Calculated properties

Compound, Space group, System, Method, Result
monoclinic RbZnPO4 (rubidium zinc phosphate), P21, (100) facet, r2SCAN, E_surf 0.47 J/m²
tetragonal scandium cobalt boride (ScCo4B4), P42/nmc, -, r2SCAN, total magnetic moment per atom 0.00 Bohr magnetons per atom
trigonal barium magnesium zinc silicide (BaMgZn2Si2), P-3m1, -, r2SCAN, ρλ along the worst axis 65.3 ×10⁻¹⁶ Ω m²
orthorhombic copper mercury indium sulfide (CuHg2InS4), Pmn21, "vacant Hg site (Vac_Hg), in the growth that favours it most", r²SCAN with HSE06 band edges, formation energy at the VBM for charge state +2 1.90 eV; formation energy at the VBM for charge state 0 1.80 eV; formation energy at the VBM for charge state -2 2.29 eV
wurtzite ZnSe, P63mc, interstitial Se, HSE06, (2+/1+) double donor level above the valence band 0.02 eV; (2+/1+) double donor level below the conduction band 2.43 eV; (1+/0) donor level above the valence band 0.49 eV; (1+/0) donor level below the conduction band 1.96 eV
tetragonal BaAgPS4, I-4, -, HSE06, electronic dielectric constant 4.33; refractive index n 2.08; birefringence 0.202; reflectance R (hν < E_g) 0.123; electronic polarizability volume 24.7 Å³ per formula unit
Mn3Co3Sb4Te2, P-3m1, -, r2SCAN, E_form -0.23 eV/atom
hexagonal lanthanum cobalt silicide (LaCo6Si6), P6/mmm, -, r2SCAN, 5d-projected local density of states at the Fermi level per eV per lanthanum atom 0.24; 4f-projected local density of states at the Fermi level per eV per lanthanum atom 0.035; 3d-projected local density of states at the Fermi level per eV per cobalt atom 0.49; 3p-projected local density of states at the Fermi level per eV per silicon atom 0.14
orthorhombic copper gallium germanide (Cu5GaGe), Cmcm, -, r2SCAN, lightness (L*) 80; a* 4; yellowness (b*) 3; CIELAB chroma 5
hexagonal lanthanum copper tin selenide (La3CuSnSe7), P63, Sb-on-Sn substitution (Sb_Sn), r²SCAN+rVV10 with HSE06 band edges, PL band width W(300 K) for electron capture by the +1 state 0.32 eV
tetragonal Sc4GeSe3, I4/mmm, -, r2SCAN, E_form -1.66 eV/atom
triclinic Tl4In2Cr3HfTi2Se16, P-1, -, r2SCAN, volume 27.4 A^3/atom
tetragonal CuMgSiPN4 (110) surface, I-4, -, r2SCAN, E_surf 2.13 J/m²
triclinic zinc gold fluoride (ZnAuF5), P-1, at 300 K, r2SCAN, cubic anharmonic force as a percentage of the harmonic force at classical thermal displacements 18; percent 4-phonon contribution to τ⁻¹ of heat-carrying phonons 18; off-diagonal contribution to lattice thermal conductivity in percent 14
zinc-blende InP, F-43m, -, r²SCAN+rVV10, phonon free energy F_ph(50 K) 38 meV/atom; phonon free energy F_ph(100 K) 34 meV/atom; phonon free energy F_ph(200 K) 16 meV/atom; phonon free energy F_ph(298 K) -13 meV/atom; phonon free energy F_ph(600 K) -140 meV/atom; phonon free energy F_ph(1000 K) -368 meV/atom
hexagonal KIF2, P63/mmc, +3% biaxial strain in the (10-10) plane, LDA+SOC, E_strain 4.445 meV/atom; ⟨σ_∥⟩ (tension positive) 0.991 GPa